DFT results

When PrBO3 (praseodymium borate) (P2_1/m) is calculated with HSE06, the cell volume (Z = 2) is 125.2 Å³.
We ran r²SCAN on MgScVO4 (P4_122) and found that its volume of the conventional unit cell (Z = 4) is 314.2 Å³.
When Y2GeAs (R-3m) is calculated with r²SCAN+rVV10, the volume of the unit cell (hexagonal axes, Z = 3) is 296.8 Å³ and the volume per atom is 24.73 Å³.
We ran GGA-PBE on HfSiO4 (hafnium silicate) (C2) and found that its volume of the unit cell is 569.6 Å³ and its number of atoms in the cell is 24.
When V4MnRu (P4/mmm) is calculated with GGA-PBEsol, the volume of the unit cell (Z = 1) is 74.70 Å³.
We ran PET-OMAD-S (machine-learned potential) on ZrTaGe2 (Pmm2) and found that its unit cell volume (Z = 1) is 70.38 Å³.
We ran r²SCAN+rVV10 on Cd3Te2S (Imm2) and found that its volume of the unit cell (12 atoms) is 373.0 Å³ and its volume per atom is 31.08 Å³.
We ran LDA on InAl2N3 (Immm) and found that its unit cell volume is 115.8 Å³ and its number of atoms in the cell is 12.
We ran r²SCAN on PbGe2Br6 (C2/m) (remark: doubtful: two programs disagree under PBEsol) and found that its volume of the conventional unit cell is 854.9 Å³, its number of atoms in the cell is 18 and its volume per atom is 47.49 Å³.
When Ni2Pt8Zn (C2/m) is calculated with r²SCAN, the unit-cell volume is 317.2 Å³, the number of atoms in the cell is 22 and the volume per atom is 14.42 Å³.
We ran r²SCAN+U on Sr8Mn7TaSe8O48 (C2) and found that its unit-cell volume is 1835 Å³ and its number of atoms in the cell is 144.
When Cd2ZnSe3 (I4/mmm) is calculated with SevenNet-0 (machine-learned potential), the unit cell volume (12 atoms) is 268.7 Å³.
We ran r²SCAN on CaGa2As2 (R-3m) and found that its unit-cell volume (hexagonal axes) is 344.6 Å³ and its number of formula units Z is 3.
We ran HSE06 on Zn3HfRh8 (P3m1) and found that its cell volume V is 182.1 Å³, its number of atoms in the cell is 12 and its volume per atom is 15.18 Å³.
When YScNi4 (F-43m) is calculated with r²SCAN, the cell volume (24 atoms) is 341.5 Å³ and the volume per atom is 14.23 Å³.
When BiFeTe3 (Pm-3m) is calculated with GGA-PBE, the unit cell volume is 136.9 Å³, the number of formula units Z is 1 and the volume per atom is 27.37 Å³.